| crystal | symmetry | case | theory | remark | result | observed |
|---|---|---|---|---|---|---|
| Sr3HgGa8(SeO3)16 | P1 | - | the Bethe-Salpeter equation (on r2SCAN's bands) | - | Bethe-Salpeter binding energy E_b of the first singlet exciton 1.071 eV; total oscillator strength f_tot of the first bright exciton 0.11 per nm³; polarization-maximized oscillator strength of the lowest bright excitonic transition 0.3 per nm³; E(S_1) − E(T_1) 568.5 meV | - |
| Cr4Ru | I4/m | - | r2SCAN | - | ⟨q_Bader⟩(Cr) 0.27 e; ⟨q_Bader⟩(Ru) -1.09 e | - |
| TlSc(SO4)2 | C2/m | - | HSE06 | - | calculated band gap 6.35 eV | - |
| strontium ye'elimite (Sr4Al6O12(SO4)) | I-43m, No. 217 | - | r2SCAN | signs depend on the cell's orientation | d14 coefficient for second-harmonic generation -0.22 pm/V | - |
| Ni4RhPt4 | I4/mmm, No. 139 | - | r2SCAN | - | principal EFG component V_zz at the Ni site 1.18 ×10²¹ V/m²; magnitude of the Ni quadrupole coupling constant 4.62 MHz; max. NQR freq. (Ni) 2.58 MHz; principal EFG component V_zz at the Rh site 6.65 ×10²¹ V/m²; (V_xx − V_yy)/V_zz at the Rh site 0.00 | - |
| C14H13CuN5O2 | P-1, No. 2 | - | r2SCAN+rVV10 shifted to the HSE06 gap | - | 589 nm index of refraction with vibration direction approximately normal to (100) 1.64; n (λ = 589 nm, E at 4° to c) 2.03; index of refraction at 3° to the b-axis for a wavelength of 589 nm 2.08 | - |
| Ba2NpPuO6 | C2/m, No. 12 | - | r2SCAN+U | - | formation energy per atom -3.41 eV per atom | - |
| KNa2InF6 | R3, No. 146 | - | r2SCAN | - | E_g (r2SCAN, no SOC) 6.08 eV | - |
| YSi(111) covered by Li(100) | - | - | r2SCAN+rVV10 | - | work of interfacial separation 1.35 J/m²; shortest nearest-neighbor distance across the interface 2.52 Å; contact potential difference Φ(Li) − Φ(YSi) -0.582 eV | - |
| L12 CrPt3 | Pm-3m | +2.25% biaxial strain in the (110) plane, other dimensions held | MS2 | - | DOS within ~0.2 eV of E_F 1.116 states/eV per atom; average Fermi velocity 2.891 10⁵ m/s; spin polarization P close to the Fermi level 49.45 %; max. atomic spin moment m_s 2.861 μ_B; energy difference ΔE with respect to the unstrained lattice 26.55 meV/atom; mean in-plane stress σ_∥ (positive = tensile) 12.25 GPa | unstrained CrPt3 (Pm-3m): ordered moment 2.22 μB (for Cr, 300 K, ordered alloy) |
| Ca2Pt3AgGa4 | P-4m2, No. 115 | - | r2SCAN | - | imaginary dielectric function ε_2 (interband only) at 3 eV 5.4; imaginary dielectric function ε_2 (interband only) at 5 eV 6.2 | - |
| LaAuGa6 | P4/mmm, No. 123 | -2% biaxial strain in the (100) plane | HSE06 | - | calculated band gap 0.00 eV | - |